DFT results

ordered In0.5Ga0.5N (space group P3m1), neutral N vacancy defect (next to 1 Ga and 3 In), 36-atom supercell, referenced to the pure elements | GGA-PBE | E_form: 1.26 eV
MgTaNbO6 (space group P4_2nm), neutral O vacancy defect (site 2 of 3), 36-atom supercell, referenced to the pure elements | GGA-PBEsol | E_form: 6.25 eV
rock-salt CsBr (space group Fm-3m), neutral O interstitial, 32-atom cell, Br-rich | GGA-PBEsol | E_form: 0.94 eV
O3-NaCrO2, neutral O vacancy defect, O-rich conditions | r²SCAN+U | E_form: 5.80 eV
TlGaSe2 (space group P-6m2), neutral interstitial H atom, 32-atom supercell, referenced to the pure elements | PET-OMAD-S+D3(BJ) (machine-learned potential) | E_form: 0.69 eV
AgCuS (space group Cmcm), neutral antisite S on the Ag sublattice, 24-atom supercell, referenced to the pure elements | GGA-PBEsol | E_form: 0.65 eV